Q: What does GGA-PBEsol give for hexagonal La2O3 (P-3m1)?
A: The volume of the conventional unit cell (5 atoms) is 80.44 Å³.

Q: What does r²SCAN+rVV10 give for TiTaTe4 (C2/m)?
A: The unit cell volume is 329.2 Å³ and the number of atoms in the cell is 12.

Q: What does r2SCAN meta-GGA give for tetragonal Sr2PtAu3Zn4 intermetallic (P-4m2)?
A: The unit-cell volume is 208.3 Å³ and the number of atoms in the cell is 10.

Q: What does revTPSS give for orthorhombic Ta3Ru2Al3 intermetallic (Pmm2)?
A: The unit cell volume (8 atoms) is 123.6 Å³ and the volume per atom is 15.45 Å³.

Task: estimate the MACE-MPA-0 (machine-learned potential) result for rhombohedral MgGeTi2O6 (R3).
Answer: unit cell volume (hexagonal axes, Z = 3) 340.8 Å³ and volume per atom 11.36 Å³

Task: estimate the r²SCAN+U result for monoclinic calcium cobalt tantalum oxide (Ca2CoTaO6) (P2_1/m).
Answer: unit cell volume (20 atoms) 232.4 Å³

Task: estimate the r2SCAN meta-GGA result for rhombohedral barium strontium oxide (BaSr4O5) (R-3m).
Answer: unit cell volume (hexagonal axes) 1066 Å³ and number of formula units Z 6

Q: What does PET-OMAD-S (machine-learned potential) give for Mg2RhAu (P4/mmm)?
A: The unit cell volume (Z = 1) is 62.59 Å³.